DFT results

LDA run on Cl1 Cs1 I1 Li1 [R3m, #160] finished: cell volume (hexagonal axes) = 367.4 Å³, number of formula units Z = 3
vdW-DF2 run on As1 Mn1 [P6_3/mmc, #194] (remark: doubtful) finished: unit-cell volume (4 atoms) = 74.88 Å³, volume per atom = 18.72 Å³